Computed values

At the r2SCAN level, tetragonal Mo5As4 (space group I4/m) shows a percent a-axis strain at 1% volumetric strain of 0.31 and a percent c-axis strain at 1% volumetric strain of 0.38.